Simulation summary

* Ti$_{2}$ScN$_{3}$ (Immm): r2SCAN unit-cell volume 120.8 Å³, number of formula units Z 2, volume per atom 10.07 Å³
* TiMoAl4 (F222): SevenNet-l3i5 (machine-learned potential) conventional cell volume (24 atoms) 375.3 Å³
* Pd4Cu5 (C2/m): PET-MAD-S 1.6 (machine-learned potential) volume of the unit cell 236.6 Å³, number of atoms in the cell 18
* TaNbAs4 (Cm): MACE-MPA-0 (machine-learned potential) cell volume (12 atoms) 217.7 Å³, volume per atom 18.14 Å³
* Mg$_{3}$B$_{5}$C (P$\bar{6}$m2): PBEsol unit cell volume (9 atoms) 81.99 Å³
* tantalum monophosphide (TaP) (Fm$\bar{3}$m): r2SCAN unit-cell volume (Z = 4) 128.3 Å³
* AlB2-type yttrium diboride: r2SCAN cell volume V 36.44 Å³, number of atoms in the cell 3
* AlInAsSb (R3m): SCAN cell volume (hexagonal axes) 344.2 Å³, number of atoms in the cell 12, volume per atom 28.68 Å³
* LiAgBa$_{2}$Te$_{2}$F$_{2}$ (P$\bar{4}$m2): HSE06 volume of the conventional unit cell 199.8 Å³, number of formula units Z 1
* IrZn2Cu4 (R3m): PBEsol unit-cell volume (hexagonal axes, Z = 3) 263.7 Å³
* Au3In (Pm-3m): PBEsol unit cell volume 71.69 Å³, number of atoms in the cell 4, volume per atom 17.92 Å³
* Sr-åkermanite (Sr2MgSi2O7) (P-421m): LDA unit cell volume 317.5 Å³, number of atoms in the cell 24